Computed values

crystal; space group; method; optical dielectric constant (real part, 633 nm); imaginary part of the relative permittivity at 633 nm
Zn6Ca2Sr; No. 191; r2SCAN; -14; 6.6
Pt2PdB; No. 74; r2SCAN; -4.1; 20
AuAg2AsSe4; No. 82; r2SCAN+rVV10; 8.9; 3.8
RuCoHfSc; No. 216; r2SCAN; 8.8; 17
In3Au2La3; No. 189; r2SCAN; -8.3; 18
InAuSc; No. 194; r2SCAN; -3.5; 19
RuSnS; No. 14; r2SCAN; 11; 14
Sn4In3; No. 139; r2SCAN; -42; 24